DFT results

DFT (r2SCAN) run on cubic TaCu4Au (F-43m, No. 216) finished: bulk modulus B_0 = 198 GPa
DFT (r2SCAN) run on monoclinic CaNb2O3(PO4)2 (C2/c, No. 15) finished: square root of the a-axis mean-square displacement of P at 298 K = 0.064 Å, rms displacement of P along the b axis at 298 K = 0.072 Å, root-mean-square displacement of phosphorus along the c axis at 298 K = 0.063 Å, square root of the a-axis mean-square displacement of O at 298 K = 0.100 Å, rms displacement of O along the b axis at 298 K = 0.096 Å, root-mean-square displacement of oxygen along the c axis at 298 K = 0.094 Å
hybrid DFT (HSE06) run on BaPb (P63/mmc) (remark: doubtful: it includes the strain energy of another functional's geometry) finished: formation energy from the elements = -0.5 eV/atom [experimental value: BaPb (Cmcm): formation enthalpy = -150 kJ/mol]
DFT (r2SCAN) run on tetragonal FeNi2 (I41/amd, No. 141) finished: unscreened free-carrier plasma energy ħω_p = 6.32 eV, minimum unscreened plasma energy over polarizations = 6.22 eV, lowest plasmon frequency = 12.11 eV, plasmonic figure of merit −ε′/ε″ at 633 nm = 0.20, solar absorptivity of the opaque material = 33 %, luminous transmittance T_lum for a 10 nm thin film = 15 %
HSE06 with spin–orbit coupling run on In6MoO12 (R-3), holes (remark: The holes are so heavy that they may hop rather than move in bands, which the calculation assumes) finished: S at carrier concentration 1e+18 cm⁻³ and T = 600 K = 864 uV/K, S at carrier concentration 1e+19 cm⁻³ and T = 600 K = 666 uV/K, S at carrier concentration 1e+20 cm⁻³ and T = 600 K = 468 uV/K, S at carrier concentration 1e+21 cm⁻³ and T = 600 K = 272 uV/K
DFT (r2SCAN) run on tetragonal Hf2Ag (I4/mmm, No. 139), (101)-oriented surface, a half layer of Ag termination above Hf finished: shift of the outer Ag atoms toward the vacuum, relative to the slab midplane = -0.06 Å
DFT (r2SCAN) run on monoclinic RuRhPt6 (C2/m, No. 12) finished: N(E_F) with SOC = 1.34 per eV per atom, atomisation energy per atom including spin-orbit effects = 5.29 eV/atom
r2SCAN+U run on monoclinic NbVO4 (C2/m, No. 12) finished: first-order pressure coefficient of the electronic gap = -15.1 meV/GPa, calculated band-gap deformation potential dE_g/d ln V = 2.68 eV, calculated logarithmic volume derivative of the minimum direct bandgap = 2.89 eV, volume dependence of the magnetic moment, ∂ln m/∂ln V = 0.18, bulk modulus of elasticity = 177 GPa